RbV2HS2 (space group P4/mmm)
functional: r2SCAN
magnetic moment per formula unit: 0.00 μB

Th2OsN4 (space group I4/mmm)
functional: r2SCAN
magnetic moment per formula unit: 0.00 μB